DFT results

Calculations on D022-TiGa₃ with DFT-PBE yield a unit cell volume of 127.4 Å³, a number of atoms in the cell of 8 and a volume per atom of 15.93 Å³.
Calculations on orthorhombic zirconium oxide (Pca2₁, No. 29) with DFT-PBEsol yield a unit cell volume (12 atoms) of 134.8 Å³.
Calculations on rhombohedral In₅BN₆ (R3, No. 146) with DFT-r2SCAN yield a volume of the conventional unit cell (hexagonal axes) of 484.1 Å³ and a number of atoms in the cell of 36.
With Tersoff (force field), we obtain for BC8 germanium a conventional cell volume (16 atoms) of 335.6 Å³ and a volume per atom of 20.98 Å³.
Calculations on MoRu (P-6m2) with PET-MAD-S 1.6 (machine-learned potential) yield a unit-cell volume of 29.23 Å³ and a number of atoms in the cell of 2.
With r2SCAN+rVV10, we obtain for hexagonal vanadium arsenide (P6₃/mmc, No. 194) a conventional cell volume (Z = 2) of 64.64 Å³.
Calculations on tetragonal RuIr₂Co (I4/mmm, No. 139) with MACE-MPA-0 (machine-learned potential) yield a volume of the conventional unit cell of 108.2 Å³, a number of atoms in the cell of 8 and a volume per atom of 13.52 Å³.
With PET-OMat-S (machine-learned potential), we obtain for Nb3Mo3NiAl (Pmm2) a cell volume (Z = 1) of 128.3 Å³ and a volume per atom of 16.03 Å³.
With r2SCAN+D3(BJ)-ATM, we obtain for Mo5RuGe2 (P-4m2) a volume of the conventional unit cell (Z = 1) of 117.8 Å³.
With DFT-r2SCAN, we obtain for orthorhombic ordered K₀.₂₅Rb₀.₇₅ClF (Amm2, No. 38) a volume of the unit cell (24 atoms) of 577.8 Å³.
With DFT-PBEsol, we obtain for cubic Pt₆ZnSn (Fm3̄m, No. 225) a unit cell volume (32 atoms) of 490.3 Å³.
Calculations on tetragonal NiCu₂Al₄ (I4/mmm, No. 139) with DFT-r2SCAN yield a cell volume (14 atoms) of 193.2 Å³ and a volume per atom of 13.80 Å³.
With MS-B86bl, we obtain for orthorhombic CoCuAl₂ (Cmme, No. 67) a cell volume V of 196.5 Å³ and a number of atoms in the cell of 16.
Calculations on tetragonal La₃NiSe₄ (I4̄2d, No. 122) with DFT-r2SCAN yield a conventional cell volume (32 atoms) of 784.6 Å³ and a volume per atom of 24.52 Å³.
With DFT-HSE06, we obtain for FePdNi4 (F-43m) a cell volume (Z = 4) of 289.1 Å³.
Calculations on rhombohedral NaAuF₂ (R3̄m, No. 166) with AM05 yield a unit cell volume (hexagonal axes) of 183.1 Å³ and a number of atoms in the cell of 12.
Calculations on tetragonal BiCuI₄ (P4₁22, No. 91) with r2SCAN+rVV10 yield a cell volume (24 atoms) of 888.5 Å³.
Calculations on Li2Ni2BiO6 (C2221) with PBE+U yield a volume of the conventional unit cell (Z = 4) of 499.4 Å³ and a volume per atom of 11.35 Å³.
Calculations on cubic Sr₄Fe₃InO₁₂ (Im3̄m, No. 229) with r2SCAN+U yield a conventional cell volume (40 atoms) of 478.0 Å³ and a volume per atom of 11.95 Å³.
Calculations on rhombohedral Tl₂O₆BrCl (R3m, No. 160) with BEEF-vdW yield a volume of the unit cell (hexagonal axes) of 618.0 Å³, a number of formula units Z of 3 and a volume per atom of 20.60 Å³.
Calculations on TaNb4W5 (P4/mmm) with DFT-PBEsol yield a conventional cell volume of 164.8 Å³ and a number of atoms in the cell of 10.
With DFT-r2SCAN, we obtain for orthorhombic RbLaSiS₄ (Pnma, No. 62) a volume of the conventional unit cell of 763.0 Å³ and a number of atoms in the cell of 28.
With DFT-PBEsol, we obtain for chalcopyrite zinc silicon phosphide a unit cell volume of 299.4 Å³ and a number of formula units Z of 4.
With HSE12, we obtain for tetragonal ordered Hf₀.₅Zr₀.₅VGe (P4mm, No. 99) a unit cell volume of 98.77 Å³ and a number of atoms in the cell of 6.
Calculations on monoclinic KHTeO₄ (C2/c, No. 15) with DFT-r2SCAN yield a volume of the unit cell (Z = 4) of 387.2 Å³ and a volume per atom of 13.83 Å³.
Calculations on rhombohedral GaSiCN (R3m, No. 160) with r2SCANh yield a unit cell volume (hexagonal axes, Z = 3) of 128.3 Å³.
With PET-OMAD-S (machine-learned potential), we obtain for In5AlN2Sb4 (P3m1) a volume of the unit cell of 317.0 Å³ and a number of atoms in the cell of 12.
With GFN1-xTB (tight binding), we obtain for monoclinic W₂Ti₂SSe₇ (Pm, No. 6) a unit cell volume of 222.0 Å³ and a number of formula units Z of 1.
With PET-OMat-S (machine-learned potential), we obtain for trigonal MgZn₂SeTe₂ (P3m1, No. 156) a cell volume of 174.0 Å³, a number of atoms in the cell of 6 and a volume per atom of 29.00 Å³.
Calculations on hexagonal LaHTe (P6̄m2, No. 187) with DFT-r2SCAN yield a unit-cell volume of 69.33 Å³ and a number of atoms in the cell of 3.
Calculations on cubic Y₃Si (Pm3̄m, No. 221) with DFT-r2SCAN yield a unit cell volume of 100.9 Å³ and a number of formula units Z of 1.
Calculations on NbP2 (Cmc21) with DFT-r2SCAN yield a unit cell volume (Z = 4) of 194.8 Å³.